According to r²SCAN+U+rVV10, Rb3CuBr5 (No. 97) has an electrons per atom (filled shells, Rb 4p) of 6.0, a band centre from the valence band top (filled shells, Rb 4p) of -9.25 eV, an electrons per atom (filled shells, Cu 3d) of 9.4, a band centre from the valence band top (filled shells, Cu 3d) of -3.43 eV, an electrons per atom (filled shells, Br 4p) of 5.7 and a band centre from the valence band top (filled shells, Br 4p) of -1.22 eV.